DFT results

DFT (r2SCAN) gives CaIn2As2 [No. 166] a frequency of the lowest Γ-point optical mode (negative values denote imaginary frequencies) of 57.62 cm^-1, a mean linear expansion coefficient α at 300 K of 11.12 ×10⁻⁶ K⁻¹, a linear thermal expansion coefficient perpendicular to the c axis at 300 K of 10.89 ×10⁻⁶ K⁻¹, a linear thermal expansivity along c at 300 K of 11.57 ×10⁻⁶ K⁻¹, a Grüneisen constant γ at 300 K of 1.197 and a Cp(300 K) of 121.10 J/(mol K).

DFT (r2SCAN) predicts that amorphous Fe37B32Co31 (remark: a learned potential made the glass) has a vibrational entropy at 300 K of 2.69 k_B per atom and an energy of zero-point motion of 56.0 meV atom⁻¹.